CdSnSeO6 in P312 by PBEsol => cell volume 109.8 Å³, number of atoms in the cell 9, volume per atom 12.20 Å³
monoclinic scandium cobalt gallium germanide (Sc₂CoGaGe) in C2/m, #12 by SevenNet-l3i5 (machine-learned potential) => cell volume V 348.7 Å³, number of formula units Z 4
Cd4O3(OH)2 in P-3m1 by r2SCAN+D4 => unit-cell volume (Z = 1) 125.5 Å³, volume per atom 11.41 Å³
monoclinic lanthanum carbide (LaC₄) in C2/m, #12 by r2SCAN+rVV10 => unit cell volume 252.6 Å³, number of atoms in the cell 20
trigonal intermetallic VWZn in P3m1, #156 by SevenNet-0 (machine-learned potential) => volume of the conventional unit cell (Z = 1) 44.00 Å³
CdI2-type titanium dichloride in P3̄m1, #164 by HSE06 => unit-cell volume 80.19 Å³, number of atoms in the cell 3, volume per atom 26.73 Å³
YTaO4 in I-4m2 by MACE-MPA-0 (machine-learned potential) => unit cell volume 182.0 Å³, number of atoms in the cell 12
alpha-tin monosulfide by MS2 => volume of the unit cell 196.5 Å³, number of formula units Z 4
orthorhombic ZnAg₂GeS₄ in Pmn2₁, #31 by r2SCAN+rVV10 => cell volume (16 atoms) 338.1 Å³, volume per atom 21.13 Å³
Sr2AsCl in R-3m by HSE06 => cell volume (hexagonal axes, 12 atoms) 379.3 Å³
cubic Mg₃NCl₃ in Pm3̄m, #221 by PET-OMat-S (machine-learned potential) => volume of the conventional unit cell 119.8 Å³, number of formula units Z 1, volume per atom 17.11 Å³
rhombohedral ZnMgSSe in R3m, #160 by RPBE => unit cell volume (hexagonal axes) 293.0 Å³, number of atoms in the cell 12, volume per atom 24.42 Å³
cubic intermetallic PtRh₃Al₄ in Im3̄m, #229 by HISS => unit cell volume 212.4 Å³, number of formula units Z 2
Sn2TiS3Se3 in P3m1 by rVV10 => unit-cell volume (Z = 1) 216.4 Å³
HfPd5P in P4/mmm by r2SCAN => unit-cell volume (Z = 1) 108.8 Å³, volume per atom 15.54 Å³
Pb3Bi2Te6 in R-3m by SCAN+rVV10 => unit cell volume (hexagonal axes, 33 atoms) 1125 Å³
B2 HfRu by r2SCAN => unit cell volume (2 atoms) 33.57 Å³
orthorhombic intermetallic VMo₅ in Cmmm, #65 by r2SCAN => cell volume (12 atoms) 182.6 Å³, volume per atom 15.22 Å³
tetragonal intermetallic Pd₈Zn in I4/mmm, #139 by optPBE-vdW => volume of the unit cell (Z = 2) 275.6 Å³
rhombohedral Ge₅Si₈C in R3m, #160 by PBEsol => unit cell volume (hexagonal axes) 821.6 Å³, number of atoms in the cell 42
rhombohedral yttrium aluminum gallium nitride (YAl₂Ga₂N₅) in R3m, #160 by SevenNet-l3i5 (machine-learned potential) => unit-cell volume (hexagonal axes, 30 atoms) 374.9 Å³
monoclinic Ga₂InPSb₂ in Cm, #8 by PET-OMAD-S (machine-learned potential) => volume of the conventional unit cell 326.7 Å³, number of atoms in the cell 12
hexagonal tungsten molybdenum carbide (W₃Mo₂C₅) in P6̄m2, #187 by HSE06 => unit-cell volume 102.2 Å³, number of formula units Z 1, volume per atom 10.22 Å³
monoclinic potassium lanthanum ruthenium oxide (KLaRu₂O₆) in C2/m, #12 by r2SCAN => volume of the conventional unit cell (20 atoms) 343.2 Å³